DFT results

Fr5CuO2Te (P4/mmm)
functional: r²SCAN+rVV10
energy above hull: 0.0 meV/atom
density: 6.34 g/cm³
formation energy with spin-orbit coupling: -1.158 eV/atom

SrMg3Pd2 (P6/mmm)
functional: r2SCAN
unscreened plasma energy of free electrons: 4.88 eV
least unscreened plasma energy over polarisations: 4.14 eV
lowest plasmon: 7.01 eV
plasmonic quality −ε1/ε2 at 633 nm: 2.3
sunlight absorbed by an opaque piece: 23 %
daylight through a 10 nm film: 55 %

SrLa2Se4 (I-42d)
functional: r²SCAN+SOC
valence split off energy: 0.43 eV
valence spin splitting: 0.00 meV
conduction spin splitting: 0.00 meV
conduction spin splitting coefficient α: 0.06 eV Å

stannite-type Cu2HgSnS4, +1.5% biaxial strain in the (001) plane
functional: LDA
remark: without LO-TO splitting
top optical phonon: 347 cm-1

Ti3TaGa2N2 (P3m1)
functional: r2SCAN
volume: 13 Å³/atom

C2H6O6P2Pu (P21/c), (100) surface, ending in H over 2 H, from the bulk band edges
functional: HSE06
surface ionization energy: 7.0 eV

Pr2TiO5 (Pnma)
functional: r2SCAN
isochoric specific heat at 298 K: 0.385 J/(g K)

CsK(ClO4)2 (P21/m)
functional: r²SCANh
remark: without LO-TO splitting
top optical phonon: 1216 cm-1

Bi2GeS4 (R-3m)
functional: HSE06+SOC
undoped Seebeck coefficient (a, 600 K): -228 μV/K
undoped Seebeck coefficient (a, 900 K): -140 μV/K
undoped Seebeck coefficient (c, 600 K): 636 μV/K
undoped Seebeck coefficient (c, 900 K): 534 μV/K

CaMgAu2Ga2 (P-3m1)
functional: r2SCAN
width of hyperbolic range: 0.04 eV
mean interband ε2 from 800 to 2500 nm: 18

CaAuSn (Imm2)
functional: r2SCAN
resistivity rise at 300 K: 0.35 % per K
resistivity at 77 K: 7.1 μΩ cm
resistivity of 8nm wire along best of three axes at 300 K: 43 μΩ cm
current weighted mean free path at 300 K: 9.5 nm
Drude lifetime at 300 K: 11 fs
electronic thermal conductivity by Wiedemann Franz at 300 K: 21 W/(m K)

In2BAl2P5 (I-4m2)
functional: MACE-MPA-0 (machine-learned potential)
elastic constant C44: 44.46 GPa
Poisson's ratio (Hill average): 0.328
Vickers hardness (empirical estimate): 4.957 GPa
longitudinal speed of sound in a polycrystal: 6.000 km/s
transverse speed of sound in a polycrystal: 3.036 km/s
elastic Debye temperature: 367.6 K

Ta2WTe3S3 (Cm)
functional: r²SCAN+D3(BJ)
lattice constant a: 14.00 Å
lattice constant b: 3.483 Å
lattice constant c: 9.344 Å
density: 8.297 g/cm³
mean distance to the nearest neighbour: 2.529 Å
β of the conventional cell: 115.8 °

Ca3Pd4Si2 (C2/m)
functional: r2SCAN
bulk modulus: 80 GPa

SnGeP2 (Ima2)
functional: r2SCAN
states at Fermi level with spin-orbit coupling: 0.24 per eV per atom

trigonal GeO2(10-10)/AlPO4(10-10) stack
functional: r²SCAN+rVV10 with HSE06 band edges
valence offset (film less substrate): -0.34 eV
conduction offset (film less substrate): -2.75 eV